Computed values

* In₅NP₂As₂ [R3m]: PET-OMat-S (machine-learned potential) unit cell volume (hexagonal axes, 30 atoms) 765.1 Å³
* CaLaMnTiO6 [Pc]: r2SCAN+U unit cell volume (20 atoms) 234.4 Å³
* MgN2 [I4/mmm]: DFT (r2SCAN) unit cell volume 59.46 Å³, number of atoms in the cell 6
* GdEuReC₂ [Pnma]: PBE+U unit cell volume (20 atoms) 369.4 Å³, volume per atom 18.47 Å³
* ordered Ta₀.₂₅Nb₀.₇₅ [Cmcm]: vdW-DF-cx unit cell volume (16 atoms) 283.0 Å³, volume per atom 17.69 Å³
* K₂Cu(SeO₄)₂·6H₂O [P2₁/c]: r2SCAN+U+rVV10 unit cell volume 663.4 Å³, number of atoms in the cell 62
* Mn₂₁O₄₀ [P1]: r2SCAN+U unit cell volume 673.4 Å³, number of formula units Z 1
* BaZnW₂Te₆ [P1]: DFT (r2SCAN) unit cell volume 644.8 Å³, number of atoms in the cell 20